| crystal | symmetry | case | theory | remark | result |
|---|---|---|---|---|---|
| FeZr | Pm$\bar{3}$m, #221 | - | r²SCAN | - | interband ε2 (0.5 eV) 33; interband ε2 (0.75 eV) 49; interband ε2 (1 eV) 47; interband ε2 (1.25 eV) 39; interband ε2 (1.5 eV) 31; interband ε2 (2 eV) 24 |
| TaHfB$_4$ | Immm, #71 | - | r²SCAN | - | density of states within about 0.2 eV of the Fermi level 0.218 states/eV per atom; Drude plasma energy (mean over directions) 7.275 eV; resistivity times mean free path, ρλ (mean over directions) 8.911 10⁻¹⁶ Ω m² |
| Ru(0001) [P6$_3$/mmc] on top of CdS(111)A [F$\bar{4}$3m] | - | - | r²SCAN+rVV10 | this method failed a lab check: work of separation | work of separation 1.98 J/m² |
| C$_{19}$H$_{13}$ClN$_2$ | P$\bar{1}$, #2 | - | r²SCAN+rVV10 | - | energy above hull 235 meV/atom; cohesive energy 5.35 eV/atom; density 1.47 g/cm³ |
| Nb$_3$TaMg$_4$N$_8$ | R$\bar{3}$m, #166 | - | r²SCAN | - | resistivity times mean free path along worst axis 42.4 ×10⁻¹⁶ Ω m² |
| CuNi$_2$Ba$_8$ | C2/m, #12 | - | r²SCAN | - | states at the Fermi level 0.65 per eV per atom |
| Y2CuGa | P21/m | - | r²SCAN | - | elastic constant (C44) 56.7 GPa; elastic constant (C55) 25.9 GPa; elastic constant (C66) 57.6 GPa; elastic constant (C15) 5.6 GPa; elastic constant (C25) -2.4 GPa; elastic constant (C35) -7.9 GPa |
| Rh3Bi2As | Cmc21 | - | r²SCAN | - | formation energy -0.3 eV per atom |
| ScGa2N3 | R3m | - | r²SCAN | - | volume 12 Å³ per atom |
| PdCoO$_2$(01$\bar{1}$2) [R$\bar{3}$m] on top of ErNiSb(110) [F$\bar{4}$3m] | - | - | r²SCAN+rVV10 | - | shortest distance across 2.13 Å; interface dipole 1.12 eV |
| tetragonal SnO | - | 300 K | r²SCAN+rVV10 | - | median speed (heat carriers along the worst direction) 1.4 km/s |
| Ga$_4$NbMg$_2$ | I4/mmm, #139 | - | r²SCAN | - | resistivity times mean free path along worst axis 16.8 ×10⁻¹⁶ Ω m² |
| anti-rutile Ti$_2$N | - | - | PBEsol | - | lowest optical phonon at the zone centre (negative if imaginary) 77.15 cm⁻¹ |
| Al$_3$N$_2$As | I$\bar{4}$m2, #119 | using the Ga$_3$N$_2$As cell parameters | HSE06 | - | density of states within about 0.2 eV of the Fermi level 0.046 states/eV per atom |
| YPo | Fm$\bar{3}$m, #225 | - | r²SCAN+rVV10 | - | elastic constant (C11) 150 GPa; elastic constant (C12) 14.4 GPa; elastic constant (C44) 2.4 GPa |
| AuBa$_2$O$_2$F | R$\bar{3}$m, #166 | - | optB86b-vdW | - | volume 22 Å³ per atom |
| non-crystalline lanthanum-aluminum-oxygen (20 at.% La, 20 at.% Al and 60 at.% O) | - | arsenic dopant on an aluminum site, site-averaged | HSE06 | this method failed its lab check; a learned potential made the glass | effective correlation energy U (charge +1) -1.62 eV; effective correlation energy U (charge 0) 2.80 eV |
| InMn$_2$Tl$_2$Se$_6$ | C2/m, #12 | - | r²SCAN+rVV10 | - | mean Bader charge (Tl) 0.57 e; mean Bader charge (Mn) 1.19 e; mean Bader charge (In) 1.22 e; mean Bader charge (Se) -0.79 e |
| AuCuRhMg | Pmmm, #47 | - | r²SCAN | - | electrons per atom (filled shells, Rh 4d) 8.8; band centre from the Fermi level (filled shells, Rh 4d) -1.76 eV; electrons per atom (filled shells, Cu 3d) 9.8; band centre from the Fermi level (filled shells, Cu 3d) -2.33 eV; electrons per atom (filled shells, Au 5d) 9.7; band centre from the Fermi level (filled shells, Au 5d) -4.91 eV |
| NbHfC | Fmmm, #69 | - | HSE06 | - | lowest optical phonon at the zone centre (negative if imaginary) 120.4 cm⁻¹ |
| ThSbTe | P4/nmm, #129 | - | r²SCAN+rVV10 | - | quadrupole coupling size (Sb) 349 MHz; highest NQR line (Sb) 105 MHz; field gradient Vzz (Te) -6.81 ×10²¹ V/m²; field gradient's asymmetry (Te) 0.00 |
| Ag3AuSe2 | I4132 | - | r²SCAN | - | static dielectric constant 22 |
| mu-Nb6Fe7 | R-3m | (01-12) surface | r²SCAN | - | work function 4.2 eV |
| CuYBaS$_3$ | Cmcm, #63 | 300 K | r²SCAN | - | lattice thermal conductivity 2.5 W/(m K); isotopically pure lattice thermal conductivity 2.6 W/(m K); lattice thermal conductivity in 100 nm grains 1.9 W/(m K); lattice thermal diffusivity 1.5 mm²/s; isochoric heat capacity 1.67 MJ/(m³ K); heat capacity weighted anharmonic linewidth percent of frequency 2.2 |
| Mo$_2$AcRbO$_7$ | P4/mmm, #123 | - | r²SCAN+U | - | energy above hull 8 meV/atom; density 6.14 g/cm³; formation energy with spin-orbit coupling -2.541 eV/atom |
| TlPO$_2$F$_2$ | Cmcm, #63 | - | r²SCAN+rVV10 | - | electrons per atom (filled shells, O 2p) 4.9; band centre from the valence band top (filled shells, O 2p) -2.27 eV; electrons per atom (filled shells, F 2p) 5.5; band centre from the valence band top (filled shells, F 2p) -5.59 eV |
| CrV$_4$Ti | C2/m, #12 | (0 1 0) surface plane, 8.3-Å-thick slab | r²SCAN+rVV10 | - | work function 4.7 eV |
| WTaTi$_2$N$_2$ | P4mm, #99 | - | PET-MAD-S 1.6 (machine-learned potential) | - | bulk modulus 191 GPa |
| Sn$_2$NiLa$_2$ | C2/m, #12 | - | r²SCAN | - | mean Bader charge (La) 1.43 e; mean Bader charge (Ni) -0.73 e; mean Bader charge (Sn) -1.06 e |
| Al$_2$Pd$_2$Sr | I4/mmm, #139 | - | r²SCAN | - | electrons per atom (filled shells, Pd 4d) 9.4; band centre from the Fermi level (filled shells, Pd 4d) -3.61 eV; electrons per atom (filled shells, Al 3p) 2.2; band centre from the Fermi level (filled shells, Al 3p) -3.18 eV |
| Sn$_5$Se$_7$ | C2/m, #12 | - | r²SCAN+rVV10 | - | formation energy -0.4 eV per atom |
| AgY$_2$Si$_3$ | Imm2, #44 | - | r²SCAN | - | absorption of a small sphere in water (400 to 700 nm) 15 μm²/μm³; absorption of a small sphere in water (700 to 1350 nm) 5.3 μm²/μm³ |